Calculated properties

Task: estimate the HSE06 result for CrI2F2 [Cmmm].
Answer: largest absolute integrated magnetization in any Cr atomic sphere 2.54 μB

Task: estimate the HSE06 result for Cs2LiTiCl6 [Immm].
Answer: largest absolute integrated magnetization in any Ti atomic sphere 0.83 μB

Q: What does HSE06 give for BaTi4O6 [Pmm2]?
A: The largest absolute integrated magnetization in any Ti atomic sphere is 0.64 μB.

Q: What does HSE06 give for NaReO2F2 [Cmcm]?
A: The largest absolute integrated magnetization in any Re atomic sphere is 0.60 μB.